| crystal | space group | system | functional | remark | result | observed |
|---|---|---|---|---|---|---|
| orthorhombic potassium calcium indium telluride (KCaInTe3) | Cmcm, #63 | - | r2SCAN+rVV10 | - | calculated band gap 1.24 eV | - |
| cubic Ni21Ge2B6 | Fm-3m, #225 | neutral vacancy on the germanium sublattice, μ_Ge at the Ge-rich limit | DFT-r2SCAN | - | defect formation energy 2.29 eV | - |
| orthorhombic ZnHg2TeSe2 | Cmc2_1, #36 | - | r2SCAN+rVV10 | - | shear modulus 17 GPa; Young's modulus 45 GPa | - |
| hexagonal dinickel phosphide | P-62m, #189 | - | r2SCAN+rVV10 | - | density 7.61 g/cm³; cohesive energy 4.96 eV/atom; states at Fermi level 0.63 per eV per atom | density 7.33 g/cm³ (hexagonal) |
| orthorhombic Zr3O3N2 | Cmcm, #63 | aluminum-for-zirconium substitution, 4c site (0, 0.19, 0.25), most favorable growth conditions for this defect | r2SCAN with HSE06 band edges | further charges may be stable | formation energy with Fermi level in mid gap 2.38 eV | - |
| cubic intermetallic ScFeGa3 | Pm-3m, #221 | - | DFT-r2SCAN | - | calculated band gap 0.00 eV | - |
| sulvanite NbCu3Te4 | P-43m, #215 | - | r2SCAN+rVV10 and r2SCAN | - | strongest infrared line 264 cm-1; strongest infrared line's intensity 91.6 km/mol; total infrared intensity 126 km/mol; highest polar longitudinal frequency 266 cm-1 | - |
| tetragonal intermetallic ZnGa5 | P4/mmm, #123 | - | DFT-r2SCAN | - | states at the Fermi level 0.32 per eV per atom | - |
| AlSiO3 | P-31m | - | DD-r2SCANH | - | calculated band gap 6.58 eV | - |
| CaFe2O4-type Ho2BaO4 | - | - | DFT-HSE06 | 4f levels left out | calculated band gap 4.77 eV | - |
| monoclinic intermetallic LaPd3Ga9 | C2/m, #12 | - | DFT-r2SCAN | - | width of hyperbolic range 0.00 eV; mean interband ε2 from 800 to 2500 nm 62 | - |
| YSc2CBi | P4/mmm | - | DFT-r2SCAN | - | calculated band gap with spin-orbit coupling 0.00 eV | - |